DFT results

Crystal	Symmetry	Theory	Unit cell volume (hexagonal axes) [Å³]	Number of atoms in the cell
pentacopper silicide (Cu$_5$Si)	R32	PBEsol	205.4	18